When electrons in CeHf3O8 (P-1) is calculated with r2SCAN + SOC (remark: The electrons are so heavy that they may hop rather than move in bands, which the calculation assumes), the thermopower S with 1e+18 carriers/cm³ at 600 K is -852 uV/K, the thermopower S with 1e+19 carriers/cm³ at 600 K is -654 uV/K, the thermopower S with 1e+20 carriers/cm³ at 600 K is -456 uV/K and the thermopower S with 1e+21 carriers/cm³ at 600 K is -256 uV/K.

We ran HSE06 + SOC on holes in Ag3SbS4 (Pmn21) and found that its thermopower S with 1e+18 carriers/cm³ at 600 K is 646 uV/K, its thermopower S with 1e+19 carriers/cm³ at 600 K is 450 uV/K, its thermopower S with 1e+20 carriers/cm³ at 600 K is 267 uV/K and its thermopower S with 1e+21 carriers/cm³ at 600 K is 126 uV/K.

We ran HSE06 + SOC on hole carriers in rhombohedral Bi₂Ge₃Te₆ (R3̄m, No. 166) and found that its thermopower S with 1e+18 carriers/cm³ at 600 K is 168 uV/K, its thermopower S with 1e+19 carriers/cm³ at 600 K is 310 uV/K and its thermopower S with 1e+20 carriers/cm³ at 600 K is 240 uV/K.

We ran HSE06 + SOC on electron carriers in monoclinic Mg₂Ge₃O₈ (C2/m, No. 12) and found that its thermopower S with 1e+18 carriers/cm³ at 600 K is -448 uV/K, its thermopower S with 1e+19 carriers/cm³ at 600 K is -254 uV/K and its thermopower S with 1e+20 carriers/cm³ at 600 K is -94 uV/K.

When holes in Ba3CaBi2O9 (P-3m1) is calculated with r2SCAN + SOC (remark: The undoped crystal's own electrons and holes change the coefficient by 10 μV/K or more up to 10¹⁹ per cm³ at 600 K and up to 10²⁰ at 900 K, and the second set's often at heavier doping and lower temperature too. Those values, of which some even have their sign reversed, hang on the gap, and on giving electrons and holes the same relaxation time. r2SCAN usually makes a gap too narrow. HSE06 gives these bands a gap of 1.38 eV), the thermopower S with 1e+18 carriers/cm³ at 600 K is -95 uV/K, the thermopower S with 1e+19 carriers/cm³ at 600 K is 570 uV/K, the thermopower S with 1e+20 carriers/cm³ at 600 K is 414 uV/K and the thermopower S with 1e+21 carriers/cm³ at 600 K is 218 uV/K.

We ran r2SCAN + SOC on electrons in NaBaPdH3 (P63/mmc) and found that its thermopower S with 1e+18 carriers/cm³ at 600 K is -716 uV/K, its thermopower S with 1e+19 carriers/cm³ at 600 K is -518 uV/K, its thermopower S with 1e+20 carriers/cm³ at 600 K is -322 uV/K and its thermopower S with 1e+21 carriers/cm³ at 600 K is -146 uV/K.

We ran HSE06 + SOC on hole carriers in orthorhombic LaTe₃ (Cmcm, No. 63) and found that its thermopower S with 1e+21 carriers/cm³ at 600 K is -1 uV/K.

When electron carriers in rhombohedral ErKO₂ (R3̄m, No. 166) is calculated with r2SCAN + SOC, the thermopower S with 1e+18 carriers/cm³ at 600 K is -635 uV/K, the thermopower S with 1e+19 carriers/cm³ at 600 K is -437 uV/K, the thermopower S with 1e+20 carriers/cm³ at 600 K is -244 uV/K and the thermopower S with 1e+21 carriers/cm³ at 600 K is -91 uV/K.

We ran r2SCAN + SOC on electrons in Al2TeS2 (I41md) and found that its thermopower S with 1e+18 carriers/cm³ at 600 K is -634 uV/K, its thermopower S with 1e+19 carriers/cm³ at 600 K is -439 uV/K, its thermopower S with 1e+20 carriers/cm³ at 600 K is -262 uV/K and its thermopower S with 1e+21 carriers/cm³ at 600 K is -112 uV/K.

When electrons in Ba2Cu2S3 (C2/m) is calculated with r2SCAN + SOC (remark: The undoped crystal's own electrons and holes change the coefficient by 10 μV/K or more up to 10¹⁹ per cm³ at 900 K, and the second set's often at heavier doping and lower temperature too. Those values hang on the gap, and on giving electrons and holes the same relaxation time. r2SCAN usually makes a gap too narrow. HSE06 gives these bands a gap of 1.49 eV), the thermopower S with 1e+18 carriers/cm³ at 600 K is -532 uV/K, the thermopower S with 1e+19 carriers/cm³ at 600 K is -344 uV/K, the thermopower S with 1e+20 carriers/cm³ at 600 K is -162 uV/K and the thermopower S with 1e+21 carriers/cm³ at 600 K is -48 uV/K.

When holes in CaTi4O9 (P4/n) is calculated with r2SCAN + SOC, the thermopower S with 1e+18 carriers/cm³ at 600 K is 820 uV/K, the thermopower S with 1e+19 carriers/cm³ at 600 K is 622 uV/K, the thermopower S with 1e+20 carriers/cm³ at 600 K is 423 uV/K and the thermopower S with 1e+21 carriers/cm³ at 600 K is 224 uV/K.

We ran r2SCAN + SOC on electron carriers in monoclinic InBiS₂ (C2/c, No. 15) (remark: The undoped crystal's own electrons and holes change the coefficient by 10 μV/K or more up to 10²¹ per cm³ at 300 K, up to 10²¹ at 600 K and up to 10²¹ at 900 K, and the second set's often at heavier doping and lower temperature too. Those values hang on the overlap, and on giving electrons and holes the same relaxation time. r2SCAN can close a real gap. HSE06 gives these bands no gap) and found that its thermopower S with 1e+18 carriers/cm³ at 600 K is -3 uV/K, its thermopower S with 1e+19 carriers/cm³ at 600 K is -3 uV/K and its thermopower S with 1e+20 carriers/cm³ at 600 K is -3 uV/K.

We ran HSE06 + SOC on electron carriers in tetragonal SnBeAg₂Se₄ (I4̄2m, No. 121) and found that its thermopower S with 1e+18 carriers/cm³ at 600 K is -347 uV/K, its thermopower S with 1e+19 carriers/cm³ at 600 K is -174 uV/K and its thermopower S with 1e+20 carriers/cm³ at 600 K is -106 uV/K.

When electrons in Cu2HgSnSe2S2 (C2) is calculated with HSE06 + SOC, the thermopower S with 1e+18 carriers/cm³ at 600 K is -272 uV/K and the thermopower S with 1e+19 carriers/cm³ at 600 K is -120 uV/K.

When electrons in Ba4HfTi3O12 (I4mm) is calculated with HSE06 + SOC, the thermopower S with 1e+18 carriers/cm³ at 600 K is -616 uV/K, the thermopower S with 1e+19 carriers/cm³ at 600 K is -419 uV/K, the thermopower S with 1e+20 carriers/cm³ at 600 K is -233 uV/K and the thermopower S with 1e+21 carriers/cm³ at 600 K is -109 uV/K.

When hole carriers in orthorhombic Ag₂GeTe₂S (Cmc2₁, No. 36) is calculated with r2SCAN + SOC (remark: The undoped crystal's own electrons and holes change the coefficient by 10 μV/K or more up to 10¹⁸ per cm³ at 300 K, up to 10¹⁹ at 600 K and up to 10²⁰ at 900 K, and the second set's often at heavier doping and lower temperature too. Those values, of which some even have their sign reversed, hang on the gap, and on giving electrons and holes the same relaxation time. r2SCAN usually makes a gap too narrow. HSE06 gives these bands a gap of 0.62 eV), the thermopower S with 1e+18 carriers/cm³ at 600 K is -108 uV/K, the thermopower S with 1e+19 carriers/cm³ at 600 K is 176 uV/K, the thermopower S with 1e+20 carriers/cm³ at 600 K is 240 uV/K and the thermopower S with 1e+21 carriers/cm³ at 600 K is 92 uV/K.